| Compound | Symmetry | Theory | Remark | Result |
|---|---|---|---|---|
| MnCr6Al5 | Cmmm | PBEsol | doubtful | cell volume V 314.7 Å³; number of formula units Z 2 |
| rhombohedral Au4In2Sb | #166 | r2SCAN | - | cell volume V (hexagonal axes) 467.0 Å³; number of formula units Z 3 |
| CoAl6 | Immm | MEAM (force field) | - | cell volume V 211.0 Å³; number of formula units Z 2; volume per atom 15.07 Å³ |
| rhombohedral LuGaF6 | #148 | r2SCAN | - | cell volume V (hexagonal axes, 24 atoms) 348.0 Å³; volume per atom 14.50 Å³ |
| monoclinic Bi3SbTe6 | #6 | MACE-MPA-0+D3(BJ) (machine-learned potential) | - | cell volume V 333.5 Å³; number of formula units Z 1 |
| GeSn3S5Te3 | P3m1 | rev-vdW-DF2 | - | cell volume V 306.4 Å³; number of formula units Z 1 |
| BaSrZnWO6 | F-43m | r2SCAN+rVV10 | - | cell volume V 514.0 Å³; number of formula units Z 4; volume per atom 12.85 Å³ |
| cubic Laves phase LaRu2 | - | RPBE | - | cell volume V 468.5 Å³; number of formula units Z 8 |
| Sr4Cu4Si7Ge | Cm | r2SCAN | - | cell volume V (32 atoms) 620.6 Å³ |
| Ta2InAl | I-4m2 | SCAN | - | cell volume V 141.7 Å³; number of formula units Z 2 |
| Ca4Cd3Pb | I4/mmm | r2SCAN+rVV10 | - | cell volume V (Z = 2) 442.1 Å³ |
| hexagonal AgBeAs | #194 | r2SCAN | - | cell volume V 100.9 Å³; number of formula units Z 2 |
| monoclinic HfTi2Nb3C5N | #8 | PBE | - | cell volume V 263.9 Å³; number of formula units Z 2 |
| tetragonal Sr7Tl6Br2 | #139 | r2SCAN | - | cell volume V (30 atoms) 988.5 Å³ |
| trigonal Ag7Mg7Fe3AlO3F27 | #143 | r2SCAN | - | cell volume V 577.0 Å³; number of atoms in the cell 48 |
| hexagonal VNiAs | #189 | r2SCAN | - | cell volume V 114.9 Å³; number of atoms in the cell 9; volume per atom 12.77 Å³ |